First-principles data

| Formula | Space group | System | Functional | Remark | Result |
|---|---|---|---|---|---|
| Tc3Ti/a-ZrO2 gate stack | - | - | DFT (r2SCAN) | a learned potential made the glass; this method failed a lab check: effective work function on HfO₂ | metal gate effective work function 4.080 eV |
| cesium potassium zinc chloride (CsKZnCl4) | P2_1/m | - | r2SCAN+rVV10 | - | computed bandgap energy 5.25 eV |
| cadmium gallate | P-42m | (001) biaxial strain, ε = +1.2% | DFT (r2SCAN) | - | volume 14.2 A^3/atom |
| CsCe2CuTeSe3 | Cmcm | - | r2SCAN+rVV10 | - | largest sphere-integrated spin magnetisation 1.02 μB; stabilization energy of the best altermagnetic state over the best competing magnetic state -1.0 meV per magnetic atom |
| Nb-Co-Zn compound Nb2Co3Zn2 | R-3m | ferromagnetic order | DFT (PBEsol) | - | ΔE_f -0.14 eV atom⁻¹ |
| rock-salt titanium monocarbide | - | Re atom occupying a Ti lattice site, 1-in-16 replacement | r2SCAN+SOC | - | DOS within ~0.4 eV of E_F 0.251 states/eV per atom |
| SrB6 | Pm-3m | holes | HSE06 with spin–orbit coupling | - | Seebeck coefficient at 600 K and a carrier concentration of 1e+18 cm⁻³ 234 μV/K; Seebeck coefficient at 600 K and a carrier concentration of 1e+19 cm⁻³ 376 μV/K; Seebeck coefficient at 600 K and a carrier concentration of 1e+20 cm⁻³ 199 μV/K; Seebeck coefficient at 600 K and a carrier concentration of 1e+21 cm⁻³ 72 μV/K |
| K2Hf(PO4)2 | P-3 | - | DFT (r2SCAN) | - | ratio of bulk modulus to shear modulus 1.71; longitudinal elastic wave velocity (v_l) 4.69 km/s; transverse sound velocity 2.69 km/s; Debye sound velocity v_D 2.99 km/s; θ_Debye 353 K; minimum lattice thermal conductivity 0.88 W/(m K) |
| gallium aluminum sulfide (GaAlS3) | Cc | - | full matrix elements in PBEsol, on HSE06's bands | - | full-matrix-element electron mobility 100 cm²/Vs |
| Y-Sc-Pt compound Y3Sc7Pt4 | C2/m | - | DFT (r2SCAN) | - | nearest-neighbour Sc–Pt distance 2.71 Å; nearest-neighbour Y–Pt distance 3.06 Å |
| KAtF2 | R-3m | - | hybrid DFT (HSE06) | - | computed bandgap energy 2.32 eV |
| AgNpH2Cl8 | P-1 | - | r2SCAN+rVV10 | - | ΔE_f -1.25 eV atom⁻¹ |
| tungsten molybdenum selenide (W3MoSe8) | P-6m2 | - | r2SCAN+rVV10 | - | specific heat c at room temperature 0.217 J/(g K) |
| Ti-Mn-Ga compound TiMnGa2 | P4/mmm | - | DFT (r2SCAN) | - | titanium 3d density of states at the Fermi energy per eV per titanium atom 1.10; manganese 3d density of states at the Fermi energy per eV per manganese atom 0.80; gallium 4s density of states at the Fermi energy per eV per gallium atom 0.017; gallium 4p density of states at the Fermi energy per eV per gallium atom 0.17 |
| strontium lutetium oxide | Cmcm | gap: HSE06 | the Bethe-Salpeter equation (on r2SCAN's bands) | - | lowest singlet exciton binding energy from the Bethe–Salpeter equation 0.587 eV; splitting between the lowest singlet and the first non-dark singlet 125 meV; exciton singlet–triplet splitting 27.4 meV |
| Pa-Ru-Rh-Ga compound Pa3Ru2RhGa3 | P-62m | - | DFT (r2SCAN) | - | intraband plasma frequency 2.22 eV; √⟨v_F²⟩ 2.27 ×10⁵ m/s; bulk resistivity × electron mean free path 24.1 ×10⁻¹⁶ Ω m²; ω_p,min 1.94 eV; largest principal plasma frequency 2.70 eV; electrical resistivity times electron mean free path (ρ·λ) for transport along the best axis 15.9 ×10⁻¹⁶ Ω m² |
| reidite (zirconium orthosilicate) | I4_1/a | Si vacancy | r2SCAN with HSE06 band edges | further charges may be stable | emission linewidth at room temperature for electron capture by the -1 charge state 0.79 eV |
| nickel thorium nitride (NiTh4N4) | I4/mmm | compare: mixture | LDA against the same mixture relaxed again | - | energy above the competing phase assemblage in the local-density approximation 6 meV per atom |
| Sc3P | Pnma | Hf substituting for Sc (3-fold site), 1 in 24 | DFT (r2SCAN) | - | substitution energy E_sub 0.29 eV |
| MgScZr2N4 | Imma | - | DFT (r2SCAN) | - | shear modulus 159 GPa; E-modulus 382 GPa; Poisson's ratio ν 0.20; theoretical density 5.52 g/cm3; inverse volume compressibility 215 GPa; universal elastic anisotropy index 0.05 |
| face-centered cubic Pt(111)/monoclinic MoO2(10-1) | - | - | r2SCAN+rVV10 | - | work of interfacial separation 2.02 J/m^2; closest atomic contact across the interface 2.01 Å; Φ(Pt) − Φ(MoO2) 1.03 eV |
| Cu-Al-Sn compound Cu15Al4Sn | P4/mmm | - | DFT (r2SCAN) | - | unscreened free-electron (Drude) plasma energy 7.64 eV; minimum Drude plasma frequency over polarization directions 6.80 eV; lowest plasmon excitation energy 16.38 eV; −ε_1/ε_2 at 633 nm 1.3; total solar absorptance of an opaque surface 23 %; visible light transmittance of a 10 nm film 40 % |
| copper tantalum selenide (CuTaSe2) | P6_3mc | - | DFT (r2SCAN) | - | volume 18.6 A^3/atom |
| yttrium tantalum manganese silicide (Y2TaMnSi2) | P-4m2 | - | DFT (r2SCAN) | - | imaginary dielectric function ε_2 (interband only) at 0.5 eV 35; imaginary dielectric function ε_2 (interband only) at 0.75 eV 30; imaginary dielectric function ε_2 (interband only) at 1 eV 34; imaginary dielectric function ε_2 (interband only) at 1.25 eV 23; imaginary dielectric function ε_2 (interband only) at 1.5 eV 17; imaginary dielectric function ε_2 (interband only) at 2 eV 15 |